{"compound": "rhombohedral lanthanum aluminium oxide", "system": "N-vacancy pair (NO–VAl)", "method": "r²SCAN", "lowest energy found at a separation of 4.14 Å relative to the nearest-neighbor pair (charge state -4) [eV]": -0.63, "lowest energy found at a separation of 4.34 Å relative to the nearest-neighbor pair (charge state -4) [eV]": -0.65, "lowest energy found at a separation of 4.35 Å relative to the nearest-neighbor pair (charge state -4) [eV]": -0.64}
{"compound": "Cs2Pd3US6", "space_group": "Fmmm", "method": "HSE", "computed bandgap energy [eV]": 1.7}
{"compound": "Sr4Ga2Al", "space_group": "R-3m", "method": "r²SCAN", "formation enthalpy [eV per atom]": -0.3}
{"compound": "Ga2AlSb3", "space_group": "I-4m2", "system": "neutral Sb vacancy, site 2c at 0 0.5 0.25, Sb-rich", "method": "r2SCAN+rVV10", "remark": "ends as Ga on Sb's site beside a vacancy of Ga", "energy of formation [eV]": 3.1}
{"compound": "Cl1 Eu1 F1", "space_group": "P4/nmm", "method": "PBEsol+U", "magnetic moment [μB per atom]": 2.3}
{"compound": "amorphous boron-hydrogen (75 at.% B and 25 at.% H, ρ = 1.286 g/cm³)", "method": "r2SCAN+rVV10", "remark": "a learned potential made the glass", "Cahill-Watson-Pohl minimum thermal conductivity at T = 300 K [W/mK]": 1.5, "high-temperature limit of the Cahill-Pohl minimum thermal conductivity [W/mK]": 2.0, "longitudinal acoustic (LA) sound velocity vLA [km/s]": 7.74, "transverse sound velocity vt [km/s]": 4.92}
{"compound": "AlAmTeO6", "space_group": "P-31c", "method": "r²SCAN", "volume [Å^3/atom]": 13}
{"compound": "Al2 Co3 Mo1", "space_group": "P4/mmm", "method": "r²SCAN", "Mo 4d PDOS at EF (states/eV/Mo atom)": 0.62, "Co 3d PDOS at EF (states/eV/Co atom)": 0.37, "Al 3p PDOS at EF (states/eV/Al atom)": 0.092}
{"compound": "Cu3VSeS3", "space_group": "R3m", "method": "r²SCAN", "shear modulus G [GPa]": 27.0, "Young's modulus (Y) [GPa]": 67.6, "Poisson ratio": 0.25, "crystal density [g/cc]": 4.33, "bulk modulus of elasticity [GPa]": 45.2, "A^U": 0.38}
{"compound": "Am3 Bi1 O14 Ru4", "space_group": "R-3m", "method": "r²SCAN", "Vzz(Bi) [×10²¹ V/m²]": 0.59, "asymmetry parameter of the electric field gradient at Bi": 0.00, "magnitude of the Bi quadrupole coupling constant [MHz]": 6.02, "position of the highest-frequency peak in the bismuth NQR spectrum [MHz]": 1.00}
{"compound": "K4BeP2", "space_group": "R-3m", "system": "electrons", "method": "r2SCAN + SOC", "thermopower S with 1e+18 carriers/cm³ at 600 K [μV K⁻¹]": -442, "thermopower S with 1e+19 carriers/cm³ at 600 K [μV K⁻¹]": -249, "thermopower S with 1e+20 carriers/cm³ at 600 K [μV K⁻¹]": -91}
{"compound": "ordered GaSb0.5P0.5As", "space_group": "P3m1", "system": "with the lattice vectors of Ga2AlPAs2", "method": "mTASK", "density of states within about 0.4 eV of the Fermi energy [states/eV per atom]": 0.182}